First-principles data

MgHg3O4 (I4/mmm, no. 139) by DFT-r2SCAN → conventional cell volume 217.4 Å³, number of formula units Z 2, volume per atom 13.59 Å³
Ca2ThMn4Ge4 (I4/mmm, no. 139) by DFT-r2SCAN → conventional cell volume (22 atoms) 442.0 Å³, volume per atom 20.09 Å³
SrAg2Al2 (P4/nmm) by r2SCAN+rVV10+SOC → conventional cell volume 216.8 Å³, number of formula units Z 2
SmInTe2 (R-3m, no. 166) by DFT-PBEsol → conventional cell volume (hexagonal axes, 12 atoms) 389.8 Å³, volume per atom 32.48 Å³
Mg3Zn2Sn (P4/mmm, no. 123) by DFT-r2SCAN → conventional cell volume 116.6 Å³, number of formula units Z 1
MnFe2P3 (Pnma, no. 62) by DFT-r2SCAN → conventional cell volume (Z = 4) 280.1 Å³
RuPt5 (Cmmm) by DFT (LDA) → conventional cell volume (12 atoms) 173.1 Å³
Ag4Al (Cmmm) by DFT-PBEsol → conventional cell volume (Z = 2) 177.7 Å³
CaZnO2 (Pmmn) by optB88-vdW → conventional cell volume 95.38 Å³, number of formula units Z 2, volume per atom 11.92 Å³
La2IrNi2 (Immm, no. 71) by vdW-DF3-opt1 → conventional cell volume (10 atoms) 193.0 Å³
Ni8In (I4/mmm, no. 139) by DFT-r2SCAN → conventional cell volume (Z = 2) 206.6 Å³, volume per atom 11.48 Å³
Ta4VSi3 (I4/mcm) by DFT-r2SCAN → conventional cell volume 484.2 Å³, number of atoms in the cell 32
Ba2Fe2As4O11 (I4/mcm) by r2SCAN+U → conventional cell volume (76 atoms) 1227 Å³
Ti3Ru3C4 (P3m1, no. 156) by DFT-r2SCAN → conventional cell volume 123.4 Å³, number of atoms in the cell 10
NaAg3TiS4 (P-43m, no. 215) by r2SCANh → conventional cell volume 219.2 Å³, number of formula units Z 1
MgAl4 (I4/m, no. 87) by MACE-MPA-0 (machine-learned potential) → conventional cell volume (Z = 2) 175.0 Å³
Zr2ScCo3 (Immm) by DFT-r2SCAN → conventional cell volume (Z = 2) 187.4 Å³, volume per atom 15.61 Å³
Ga6AsP4Sb (P1, no. 1) by GFN1-xTB (tight binding) → conventional cell volume 297.0 Å³, number of formula units Z 1
Sc2Pb (P63/mmc, no. 194) by AM05 → conventional cell volume (6 atoms) 138.1 Å³
GdPt4In (F-43m, no. 216) by DFT-PBE → conventional cell volume (Z = 4) 450.0 Å³, volume per atom 18.75 Å³
In6PAs4Sb (P3m1) by LAK → conventional cell volume (12 atoms) 368.5 Å³
Al4NP2As (Pm, no. 6) by GFN1-xTB (tight binding) → conventional cell volume 152.2 Å³, number of formula units Z 1
cubic perovskite BaNbO3 (Pm-3m, no. 221) by DFT-r2SCAN → conventional cell volume (5 atoms) 68.88 Å³, volume per atom 13.78 Å³
MgZrAgTl (F-43m, no. 216) by DFT (LDA) → conventional cell volume (Z = 4) 312.9 Å³, volume per atom 19.56 Å³